## PbScBr4F [C2/m]
r²SCAN+rVV10 results
density: 5.20 g/cm³
energy relative to competing phases: 31 meV atom⁻¹
cohesive energy (E_coh): 4.00 eV atom⁻¹

## PdPt2Cu [P4/mmm]
r2SCAN results
density: 16.25 g/cm³
energy relative to competing phases: 12 meV atom⁻¹
cohesive energy (E_coh): 4.94 eV atom⁻¹
DOS at EF: 0.87 per eV per atom

## rhombohedral Pb₂HoSbO₆ [R3̄], nonmagnetic calculation
r2SCAN results
density: 9.26 g/cm³

## triclinic Fe₂CrO₃F₃ [P1̄]
r²SCAN+U results
density: 4.31 g/cm³
energy relative to competing phases: 72 meV atom⁻¹

## rhombohedral HfTiF₆ [R3̄]
r²SCAN+rVV10 results
density: 4.90 g/cm³
cohesive energy (E_coh): 5.84 eV atom⁻¹

## orthorhombic ZrTiN₂I₂ [Pmm2]
r²SCAN+D4 results
density: 5.10 g/cm³

## monoclinic CoMnO₃(OH) [P2₁/m]
r2SCAN results
density: 5.41 g/cm³
energy relative to competing phases: 33 meV atom⁻¹
cohesive energy (E_coh): 4.63 eV atom⁻¹

## orthorhombic ThCoC₂ [Amm2]
r2SCAN results
density: 9.96 g/cm³
energy relative to competing phases: -35 meV atom⁻¹
cohesive energy (E_coh): 6.80 eV atom⁻¹
DOS at EF: 0.48 per eV per atom

## trigonal sodium hexachloroniobate(V) [P312]
r²SCAN+rVV10 results
density: 2.68 g/cm³
energy relative to competing phases: 20 meV atom⁻¹
cohesive energy (E_coh): 3.68 eV atom⁻¹

## TiPtSb [F-43m]
r2SCAN results
density: 9.99 g/cm³
cohesive energy (E_coh): 5.04 eV atom⁻¹
DOS at EF: 0.95 per eV per atom

## triclinic P₂O₂F₄ [P1]
r²SCAN+D4 results
density: 2.37 g/cm³
energy relative to competing phases: 46 meV atom⁻¹

## hexagonal MgBeC [P6₃/mmc]
r2SCAN results
density: 2.64 g/cm³
cohesive energy (E_coh): 4.34 eV atom⁻¹

## LaCu5As3 [Cmcm]
r2SCAN results
density: 7.66 g/cm³
energy relative to competing phases: 29 meV atom⁻¹
cohesive energy (E_coh): 3.97 eV atom⁻¹
DOS at EF: 0.26 per eV per atom

## stannite-type copper cobalt germanium sulfide
PBE results
density: 4.36 g/cm³
energy relative to competing phases: 60 meV atom⁻¹
cohesive energy (E_coh): 3.83 eV atom⁻¹
experiment: density = 4.3747 g/cm³ (tetragonal, X-ray density)

## BaZnSiO4 [I-4]
r2SCAN results
density: 4.57 g/cm³
energy relative to competing phases: 53 meV atom⁻¹
cohesive energy (E_coh): 5.54 eV atom⁻¹

## FeCl4 [I-42m]
r²SCAN+U+rVV10 results
density: 2.64 g/cm³
energy relative to competing phases: 197 meV atom⁻¹
DOS at EF: 0.76 per eV per atom

## Ba3Pt2AuAs3 [P-62m]
r2SCAN results
density: 8.48 g/cm³
cohesive energy (E_coh): 4.40 eV atom⁻¹
DOS at EF: 0.34 per eV per atom

## cubic LiMoO₂ [Fd3̄m]
r²SCAN+U+rVV10 results
density: 5.56 g/cm³
energy relative to competing phases: 7 meV atom⁻¹

## B2 BePd [Pm-3m]
PBEsol results
density: 8.739 g/cm³
mean nearest-neighbour distance: 2.424 Å
length of lattice vector a: 2.799 Å
average Be-site bond length (8 nearest neighbors): 2.424 Å
experiment: density = 8.54 g/cm³ (X-ray density), a = 2.819 Å (cubic)

## tetragonal RaAgTeF [P4/nmm]
r²SCAN+rVV10 results
density: 7.72 g/cm³
cohesive energy (E_coh): 4.21 eV atom⁻¹

## CaMg2Sb2 [P-3m1]
PBE results
density: 3.83 g/cm³
cohesive energy (E_coh): 2.78 eV atom⁻¹
experiment: density = 3.95 g/cm³ (Al2CaSi2 type, direct density measurement)

## tetragonal GdNi₂Ge₂ [I4/mmm]
PBE results
density: 8.44 g/cm³
cohesive energy (E_coh): 4.82 eV atom⁻¹
DOS at EF: 0.72 per eV per atom

## rhombohedral KNb₂B₂O₂ [R3̄m]
r2SCAN results
density: 5.83 g/cm³
energy relative to competing phases: 127 meV atom⁻¹
cohesive energy (E_coh): 6.17 eV atom⁻¹
DOS at EF: 0.14 per eV per atom

## tetragonal plutonium [I4/mmm]
PBE results
density: 17.43 g/cm³
cohesive energy (E_coh): 3.24 eV atom⁻¹
DOS at EF: 3.60 per eV per atom
experiment: density = 16 g/cm³ (δ'); Pu (P21/m): cohesive energy = 347 kJ/mol (0 K)